First-principles data

Crystal & Symmetry & System & Method & Result \\
\hline
Fe2Hf3Si4 & C2/m & - & MVS & electronic DOS in a window of about ±0.4 eV centered on the Fermi energy 0.481 states/eV per atom \\
YLuSbTe & C2/m & - & PBEsol & electronic DOS in a window of about ±0.4 eV centered on the Fermi energy 0.394 states/eV per atom; GH 36.85 GPa; E_VRH 93.49 GPa; highest Γ-point phonon frequency of the simulation cell 180.9 1/cm; mixing enthalpy with respect to R-3m Y2SbTe and R-3m Lu2SbTe -0.822 meV/atom; Poisson's ratio from the Hill-averaged bulk and shear moduli 0.269 \\
Ti3AlN & Pm-3m & - & LDA (VWN) & electronic DOS in a window of about ±0.4 eV centered on the Fermi energy 1.026 states/eV per atom \\
Pd3Cd & R-3m & - & revTPSS & electronic DOS in a window of about ±0.4 eV centered on the Fermi energy 0.865 states/eV per atom \\
Cr4SbP7 & P1 & at 20 GPa & HSE06 & electronic DOS in a window of about ±0.4 eV centered on the Fermi energy 0.147 states/eV per atom \\
TaNi6Si4 & P-6m2 & - & r2SCAN & electronic DOS in a window of about ±0.4 eV centered on the Fermi energy 0.446 states/eV per atom \\
Mn2Co3Si & P63/mmc & - & r2SCAN & electronic DOS in a window of about ±0.4 eV centered on the Fermi energy 0.683 states/eV per atom; degree of spin polarisation around EF -49.87 %; GH 84.99 GPa; E_VRH 218.0 GPa; elastic tensor component C11 305.2 GPa; elastic tensor component C12 117.1 GPa \\
ThPtIn & P-62m & neutral Th vacancy, 27-atom simulation cell & r2SCAN & electronic DOS in a window of about ±0.4 eV centered on the Fermi energy 0.550 states/eV per atom \\
TaVCu6Zn4 & I4/mmm & pressure: 10 GPa & PBEsol & electronic DOS in a window of about ±0.4 eV centered on the Fermi energy 0.465 states/eV per atom \\
CuPb2As3 & Cc & +3% biaxial strain in the (010) plane & SG4 & electronic DOS in a window of about ±0.4 eV centered on the Fermi energy 0.300 states/eV per atom \\
PuTl3 & Pm-3m & - & r2SCAN & electronic DOS in a window of about ±0.4 eV centered on the Fermi energy 1.542 states/eV per atom; highest spin magnetic moment among all atomic sites 5.615 μ_B \\
La2Ag4ZnAl3 & C222 & - & PBEsol & electronic DOS in a window of about ±0.4 eV centered on the Fermi energy 0.677 states/eV per atom \\
TaRh2 & P-1 & - & PBEsol & electronic DOS in a window of about ±0.4 eV centered on the Fermi energy 0.623 states/eV per atom \\
NiO2F & C222_1 & - & PBEsol & electronic DOS in a window of about ±0.4 eV centered on the Fermi energy 0.522 states/eV per atom \\
SrCaMoAgO6 & Cm & - & rMS-RPBEl & electronic DOS in a window of about ±0.4 eV centered on the Fermi energy 0.225 states/eV per atom \\
C15 LaOs2 & Fd-3m & - & HSE06 & electronic DOS in a window of about ±0.4 eV centered on the Fermi energy 0.847 states/eV per atom \\